Simulation summary

B1 ZnO, external pressure of 3 GPa
functional: LDA
mean electron effective mass: 0.19 electron masses
measured: ZnO (P63mc) at ambient pressure: electron mass 0.28 m_e (density-of-states)

intermetallic CaRhBi [No. 62]
functional: r2SCAN
density: 8.43 g/cm³
energy above competing phases: 20 meV/atom
cohesive energy: 3.92 eV/atom
states at Fermi level: 0.51 per eV per atom

calcium lanthanum platinum germanide (CaLa₂PtGe₂) [No. 62], (101) slab
functional: r2SCAN
surface energy: 0.66 J/m²

Pd₂SCl₂ [No. 141]
functional: r²SCAN+rVV10
formation energy: -0.52 eV per atom

sodium nickel vanadium oxide (NaNiV₂O₆) [No. 71]
functional: r2SCAN
formation energy: -2.17 eV per atom

ArSi₃O₆ [No. 166]
functional: r2SCAN
net magnetic moment: 0.00 μB per atom

indium sulfide (InS) [No. 194], freestanding sheet, 3L
functional: PBE+D3(BJ)
cleavage energy: 0.30 J/m²

LiSi₂As₃ [No. 9]
functional: r²SCAN+D4
density-of-states mass of the electrons: 0.71 mₑ
electrons' least distance to the next band, among the states near their edge: 0.63 eV
electron mass in the lightest direction: 0.15 mₑ
electron mass in the heaviest direction: 1.04 mₑ
electrons' distance to the next band at their edge: 0.78 eV
density-of-states mass of the holes: 0.68 mₑ

Mn11Cu2Ga7 [P4/mmm]
functional: r2SCAN
density: 7.16 g/cm³
energy above competing phases: 35 meV/atom
cohesive energy: 3.33 eV/atom
states at Fermi level: 0.56 per eV per atom

palladium platinum silicide (PdPtSi₃) [No. 186]
functional: r2SCAN
formation energy: -0.40 eV per atom

Li₂CdOCl₂ [No. 36]
functional: r2SCAN
formation energy: -1.75 eV per atom

sodium thorium tin sulfide (Na₂ThSnS₄) [No. 10]
functional: r2SCAN
density: 4.43 g/cm³
energy above competing phases: 46 meV/atom
cohesive energy: 4.41 eV/atom